Calculated properties

Task: estimate the SCAN result for V2O5 (Pnma, #62).
Answer: calculated bandgap 2.3 eV
Experimentally, V2O5 (Pmmn) has a band gap of 2.1 eV.

Q: What does DFT-HSE06 give for an aluminum–silicon defect pair (Al_Si–Si_N) in beta-Si3N4 (remark: Al_Si–Si_N(+4) may not be converged)?
A: The binding energy (Fermi level at the valence band maximum, positive if bound) is 3.56 eV.

Q: What does r2SCAN+U give for BaLaFe3O7 (P2_1, #4)?
A: The volumetric mass density is 4.99 g/cm^3 and the decomposition energy (negative if stable) is 47 meV/atom.

Task: estimate the DFT-HSE06 result for N on O's site in anatase TiO2 (I41/amd).
Answer: spin magnetic moment in the +5 charge state 0 μ_B and spin magnetic moment in the -1 charge state 0 μ_B

Task: estimate the r2SCAN+rVV10 result for rhombohedral trimethylindium (C3H9In).
Answer: E_hull 160 meV/atom, cohesive energy Ec 3.66 eV/atom and volumetric mass density 1.85 g/cm^3

Q: What does DFT-r2SCAN give for Ni7As2Te (I4/mmm, #139)?
A: The intensity reflection coefficient at 450 nm is 40 %, the intensity reflection coefficient at 550 nm is 50 %, the intensity reflection coefficient at 633 nm is 54 % and the intensity reflection coefficient at 650 nm is 54 %.

Q: What does DFT-HSE06 give for Na2GaAlSn4 (P2_1, #4)?
A: The calculated bandgap is 0.6 eV.

Task: estimate the DFT-r2SCAN result for Zr3NiIrCuAl3 (P-6, #174).
Answer: free-carrier plasma energy without interband screening 3.02 eV, smallest eigenvalue of the unscreened plasma frequency tensor 0.95 eV, lowest plasmon excitation energy 16.86 eV, plasmonic quality factor −ε1/ε2 at 633 nm 0.06, fraction of incident sunlight absorbed by an opaque specimen 41 % and T_vis of a 10 nm film 19 %

Task: estimate the DFT-r2SCAN result for NiPdP (P-62m, #189).
Answer: energy below which phonons contribute half of the electrical resistivity at 77 K 10 meV

Task: estimate the DFT-r2SCAN result for SrCaInSn (F-43m, #216).
Answer: V/N 31 A^3/atom

Task: estimate the r2SCAN+rVV10 result for TlTaS4 (C2/c, #15).
Answer: E_hull 66 meV/atom, cohesive energy Ec 4.57 eV/atom, volumetric mass density 5.62 g/cm^3 and formation energy with SOC -0.707 eV/atom

Task: estimate the WC result for La4P3Se (I4/mmm, #139).
Answer: N(E) within ~0.2 eV of EF 0.271 states/eV per atom

Q: What does DFT-r2SCAN give for Zr3IrNi2Zn3 (P-62m, #189)?
A: The calculated bandgap is 0.0 eV.

Task: estimate the DFT-PBEsol result for HfZr3Hg2 (P4mm, #99) (same cell size and shape as HfZr3Pt2).
Answer: lowest Γ-point phonon frequency excluding acoustic modes (imaginary reported as negative) 75.86 cm⁻¹

Task: estimate the DFT-HSE06 result for KLi2YCl6 (R3, #146).
Answer: calculated lowest direct bandgap 6.63 eV and calculated band gap with SOC 6.61 eV

Q: What does DFT (LDA) give for ScTiAg4 (P4/mmm, #123)?
A: The N(E) within ~0.2 eV of EF is 0.536 states/eV per atom, the spin polarization ratio near the Fermi energy is 14.05 % and the maximum site-projected spin moment is 0.334 μ_B.